{"formula": "Pt2CrO6", "sg": "Pmn21", "xc": "r2SCAN+U, harmonic, at constant volume", "harmonic lattice specific heat at T = 298 K at the r²SCAN+U level [J/(mol K)]": 158.4}
{"formula": "Li6NiCo2O6F3", "sg": "P21/c, no. 14", "xc": "harmonic phonons (r2SCAN+U, with PBEsol+U's Born charges)", "harmonic lattice specific heat at T = 298 K at the r²SCAN+U level [J/(mol K)]": 333}
{"formula": "iron oxide (Fe3O4)", "sg": "I41/amd, no. 141", "xc": "r2SCAN+U, harmonic, at constant volume", "harmonic lattice specific heat at T = 298 K at the r²SCAN+U level [J/(mol K)]": 137.2, "experiment": "Fe3O4 (magnetite, Fd-3m): heat capacity = 148 J/(mol K) (293 K)"}
{"formula": "rutile TiO2", "xc": "r2SCAN+U, harmonic, at constant volume", "harmonic lattice specific heat at T = 298 K at the r²SCAN+U level [J/(mol K)]": 55.8, "experiment": "heat capacity = 56.7 J/(mol K) (rutile)"}
{"formula": "zinc cobalt oxide (ZnCo2O4)", "sg": "Fd-3m, no. 227", "xc": "r2SCAN+U, harmonic, at constant volume", "harmonic lattice specific heat at T = 298 K at the r²SCAN+U level [J/(mol K)]": 119.0}
{"formula": "lithium nickel iron oxide (Li3Ni5FeO9)", "sg": "Imm2, no. 44", "xc": "r2SCAN+U, harmonic, at constant volume", "harmonic lattice specific heat at T = 298 K at the r²SCAN+U level [J/(mol K)]": 360}
{"formula": "lithium nickel manganese oxide (Li2NiMnO4)", "sg": "I-4m2, no. 119", "xc": "r2SCAN+U, harmonic, at constant volume", "harmonic lattice specific heat at T = 298 K at the r²SCAN+U level [J/(mol K)]": 152.8}